Calculated properties

At the r²SCAN+U level, trigonal W3ZrO8 [P3m1] shows a conventional cell volume (12 atoms) of 140.4 Å³. At the PET-OMat-S (machine-learned potential) level, orthorhombic CoPdSi2 [Pmc21] shows a cell volume V (8 atoms) of 106.3 Å³. At the r2SCAN level, Mg3Pd4Bi [R-3m] shows a cell volume V (hexagonal axes) of 409.0 Å³, a number of atoms in the cell of 24 and a volume per atom of 17.04 Å³. At the r2SCAN level, hexagonal Ru3CrY2 [P63/mmc] shows a volume of the conventional unit cell (Z = 2) of 214.0 Å³ and a volume per atom of 17.83 Å³. At the PBEsol level, rhombohedral Mo2ScB6 [R-3m] shows a unit cell volume (hexagonal axes) of 238.9 Å³, a number of formula units Z of 3 and a volume per atom of 8.850 Å³. At the PBEsol level, monoclinic Nb5TiC6 [C2/m] shows a cell volume V of 260.2 Å³ and a number of formula units Z of 2. At the r²SCAN+rVV10 level, monoclinic Ag3SeI [P21] shows a volume of the conventional unit cell (Z = 2) of 243.8 Å³ and a volume per atom of 24.38 Å³. According to PBEsol, hexagonal Ga2Gd [P6/mmm] has a conventional cell volume of 61.82 Å³ and a number of formula units Z of 1.